Simulation summary

Compound, Symmetry, Method, Remark, Result
Co2Ca2N3, "C2/m, #12", r2SCAN, another spin order may be lower, net moment 3.28 μB per formula unit
CrThO10I2, "P212121, #19", r2SCAN+rVV10, -, net moment 0.00 μB per formula unit
Mn3Co2O8, "P63mc, #186", BEEF-vdW, not the ground state, magnetic moment per formula unit 11.00 μB
Hf3BeB5, P-62m, r2SCAN, -, net magnetic moment 0.00 μB/formula unit
V2ZrS2Se4, "C2, #5", rVV10+SOC, another spin order may be lower, net moment 2.15 μB per formula unit
LiC, "R-3m, #166", r2SCAN, -, total magnetic moment per formula unit 0.00 μB
PdCsF3, "Pm-3m, #221", r2SCAN, -, total spin moment 0.00 μB per formula unit
Ir3TaLi4O8, "R-3m, #166", LAK, another spin order may be lower, total spin moment per formula unit 2.00 μB
CeRu4P12, Im-3, r2SCAN+D3, in its own antiferromagnetic order, total spin moment per formula unit 0.00 μB
Ag2TaNbO6, R3, r2SCAN, -, magnetic moment 0.00 μB per formula unit
Al3CuTi12, "P4/mmm, #123", r2SCAN, -, net moment per formula unit 0.00 μB
CrMnTl2Br6, "I4/m, #87", r2SCAN+U+rVV10, -, magnetic moment per formula unit 0.00 μB